formula	space group	method	Vzz(Cl) [10²¹ V/m²]	EFG asymmetry parameter η at Cl	³⁵Cl nuclear quadrupole resonance frequency [MHz]	³⁵Cl nuclear quadrupole coupling constant [MHz]
TeCl2F2	P-3	r2SCAN+D4	27.78	0.05	27.45	54.88
diselenium dichloride (Se2Cl2)	#13	r2SCAN+D4	34.57	0.12	34.23	68.29